{"compound": "Zr7Mg2N9", "space_group": "No. 164", "method": "phonons alone in r²SCAN, at 300 K", "mean free path of electrons at 300 K in r2SCAN [nm]": 3.6}
{"compound": "Be4Hf3ScGe4", "space_group": "No. 187", "method": "phonons alone in r²SCAN, at 300 K", "mean free path of electrons at 300 K in r2SCAN [nm]": 13.5}
{"compound": "AlMg2ScB8", "space_group": "No. 191", "method": "phonons alone in r²SCAN, at 300 K", "mean free path of electrons at 300 K in r2SCAN [nm]": 23.5}